formula; space group; system; theory; result
YLiKCl5; C2/c; -; r2SCAN+rVV10; "average K Bader charge 0.88 e; average Li Bader charge 0.90 e; average Y Bader charge 2.19 e; average Cl Bader charge -0.80 e"
Rh2CaO4; Pnma; -; HSE06 hybrid DFT; smallest vertical energy difference, up to 5 eV, between the electron band and the next band near the conduction band edge in HSE06 0.37 eV
PtTi; P21/m; -; r2SCAN meta-GGA; E_f -1.01 eV atom⁻¹
ZnLa8Si2; C2/m; -; r2SCAN meta-GGA; net magnetization 0.06 μ_B/atom
langasite-type calcium niobium gallium silicate; -; -; r2SCAN meta-GGA; "NLO coefficient d_powder 0.66 pm/V; maximum second-order NLO coefficient d for co-polarized fundamental and SH waves 0.96 pm/V; Miller's ratio 0.050 pm/V"
Ga2SiF6; Pnnm; -; HSE06 hybrid DFT; "calculated minimum vertical gap between the valence and conduction bands 5.07 eV; bandgap calculated with spin–orbit coupling (SOC) 4.94 eV"
SnIn3La2Te6; C2/m; Sn-119 Moessbauer spectrometry; r2SCAN+rVV10; "Sn IS vs. CaSnO3 or SnO2 3.49 mm/s; Sn quadrupole splitting 0.19 mm/s; EFG V_zz (Sn) -2.03 ×10²¹ V/m²; EFG asymmetry parameter η at the Sn site 0.93"
Zn2Pt2MgY; P-3m1; -; r2SCAN meta-GGA; N(E_F) 0.35 per eV per atom
W2U11Li8Na2O44; P-1; -; r2SCAN meta-GGA; "n(U 6d) per atom summed over filled states 1.7; uranium 6d band centre (filled states only, valence band top at zero) -3.55 eV; n(U 5f) per atom summed over filled states 2.5; uranium 5f band centre (filled states only, valence band top at zero) -2.03 eV; n(W 5d) per atom summed over filled states 3.1; tungsten 5d band centre (filled states only, valence band top at zero) -4.52 eV"
Ga2Ni4TiSc; P-6m2; -; r2SCAN meta-GGA; "ε″ (interband, 3 eV) 15; ε″ (interband, 5 eV) 6.6"
SnAlRu2(1 1 1); Fm-3m; outermost layer a half-occupied layer of Sn, subsurface Ru; r2SCAN meta-GGA; shift of the outer Sn atoms toward the vacuum, relative to the slab midplane -0.01 Å
ScCuEuS3; Cmcm; -; r2SCAN meta-GGA; "Cu–S nearest-neighbor distance 2.29 Å; Sc–S nearest-neighbor distance 2.61 Å; Eu–S nearest-neighbor distance 2.91 Å"
Zr4IrRhCo2; Amm2; -; HISS; density of states within about 0.2 eV of the Fermi energy 0.302 states/eV per atom
ZnAg3Ba6; P21/m; -; r2SCAN meta-GGA; "EFG V_zz (Zn) -2.17 ×10²¹ V/m²; EFG asymmetry parameter η at the Zn site 0.22; absolute value of eQV_zz/h at the zinc nucleus 6.40 MHz; Zn NQR frequency ν_NQR (highest line) 1.90 MHz"
loellingite iron diarsenide; -; external pressure of 8 GPa; PET-OMAD-S (machine-learned potential); K_0 180 GPa
C2H6OS; P21/c; -; r2SCAN+rVV10; "electron DOS effective mass 0.93 m₀; conduction band effective density of states N_c at 300 K 2.2e+19 per cm³; energy separation to the next conduction band 0.39 eV; hole effective mass 22 m₀; m*_DOS,h 19 m₀; effective density of states in the valence band at 300 K 2.1e+21 per cm³"